Mg2ZnSeS2 (space group Cmc2_1) by r2SCAN -> main component V_zz of the EFG tensor at Mg 0.27 ×10²¹ V/m², EFG asymmetry (Mg) 0.52, size of the Mg NMR quadrupolar coupling C_Q 1.32 MHz, highest zero-field quadrupole resonance frequency of the Mg nuclei 0.377 MHz, main component V_zz of the EFG tensor at Zn -0.88 ×10²¹ V/m², EFG asymmetry (Zn) 0.95
In2GaAlSe4 (space group I-4) by LDA -> calculated minimum direct energy gap 1.736 eV
Sc2Te3 (space group Fddd), Sc vacancy, site 16g at 0.12 0.12 0.37, in the growth that favours it most by r2SCAN+rVV10 with HSE06 band edges -> defect formation energy at mid-gap 0.91 eV
Ba3TiO5 (space group P-43m) by LDA -> directionally averaged hole effective mass (harmonic mean) 1.032 mₑ
PdZn2 (space group Cmcm) by r2SCAN -> interband part of Im ε(ω) at a photon energy of 0.5 eV 71, interband part of Im ε(ω) at a photon energy of 0.75 eV 39, interband part of Im ε(ω) at a photon energy of 1 eV 24, interband part of Im ε(ω) at a photon energy of 1.25 eV 19, interband part of Im ε(ω) at a photon energy of 1.5 eV 14, interband part of Im ε(ω) at a photon energy of 2 eV 8.7
ZnSc8Hf7N16 (space group R-3m) by r2SCAN -> 633 nm reflectivity contrast between light polarizations 8 points, redness minus yellowness (a* − b*) 34
LiBaBiS3 (space group Pnma) by r2SCAN -> main component V_zz of the EFG tensor at Li 0.026 ×10²¹ V/m², EFG asymmetry (Li) 0.57, size of the Li NMR quadrupolar coupling C_Q 0.025 MHz, highest zero-field quadrupole resonance frequency of the Li nuclei 0.013 MHz, main component V_zz of the EFG tensor at Ba 1.35 ×10²¹ V/m², EFG asymmetry (Ba) 0.00
GaAsS4 (space group P21/c) by HSE06 -> calculated monolayer band gap 2.97 eV